Computed values

At the r2SCAN+rVV10 level, KSmS2 (space group R-3m) shows a formation energy per atom of -2.2 eV atom⁻¹.